formula; symmetry; case; method; surface energy [J/m²]
NiTh5N4(010) surface; Cmcm, orthorhombic; spin-paired calculation; r²SCAN; 1.04
Cd4OS3(110) surface; P-43m, cubic; -; r²SCAN; 0.46
TmPd2Si(110) surface; Pnma, orthorhombic; -; r²SCAN; 1.48
Li2TlAl(110) surface; F-43m, cubic; -; r²SCAN; 0.59
Ba2TeF2; I4/mmm; (001) surface; r2SCAN+rVV10; 0.74
Ti6Mn5Pt; Immm; (100) surface, ending in Ti6Mn5Pt over Ti6Mn5Pt; r²SCAN; 1.99
GaAl3P4(110) surface; P-43m, cubic; -; r²SCAN; 1.01
Ba2AgCu(11-20) surface; R3m, rhombohedral; 9.2-Å-thick slab; PBEsol; 0.55
U2PdGa3; Cm; (11-2) surface; r²SCAN; 1.18
MgCuAs(101) surface; Pnma, orthorhombic; -; PBEsol; 0.81
Er2NiRhSb2(112) surface; P-4m2, tetragonal; spin-paired calculation; r2SCAN+rVV10; 1.48
BaLa2ZnTe5(001) surface; I4/mcm, tetragonal; -; r²SCAN; 0.41